Computed values

PBEsol+U predicts that Hg$_{2}$SSe (P3m1) has a unit cell volume of 109.0 Å³ and a number of formula units Z of 1.
r²SCAN gives ordered BaW$_{0.5}$Mo$_{0.5}$O$_{4}$ (I$\bar{4}$) a unit cell volume (24 atoms) of 403.2 Å³.
r²SCAN predicts that Zn$_{5}$Mg$_{2}$S$_{7}$ (R3m) has a unit cell volume (hexagonal axes, Z = 3) of 858.1 Å³.
r²SCAN gives β-LaSc3(BO3)4 (R32) a unit cell volume (hexagonal axes, 60 atoms) of 666.6 Å³.
r²SCAN gives NiAs-type SnPt (P6$_{3}$/mmc) a unit cell volume of 81.28 Å³ and a number of atoms in the cell of 4.
r²SCAN gives Y$_{2}$CaS$_{3}$O (Cm) a unit cell volume of 320.5 Å³, a number of atoms in the cell of 14 and a volume per atom of 22.90 Å³.
GGA-PBEsol predicts that RuCu (Pmma) has a unit cell volume of 50.24 Å³ and a number of atoms in the cell of 4.
optB86b-vdW predicts that Ta3TeSe5 (Cm) has a unit cell volume (18 atoms) of 412.0 Å³ and a volume per atom of 22.89 Å³.
GGA-PBEsol predicts that NbVC$_{2}$ (P$\bar{6}$m2) has a unit cell volume of 40.89 Å³, a number of atoms in the cell of 4 and a volume per atom of 10.22 Å³.
r²SCAN predicts that PbPtRuTh$_{2}$ (Pmc2$_{1}$) has a unit cell volume (10 atoms) of 238.9 Å³ and a volume per atom of 23.89 Å³.
r²SCAN predicts that Hf$_{2}$GaNTe$_{2}$ (P$\bar{3}$m1) has a unit cell volume (Z = 1) of 129.5 Å³.
r²SCAN gives AlTi$_{2}$HfB (P4/mmm) a unit cell volume (5 atoms) of 82.63 Å³.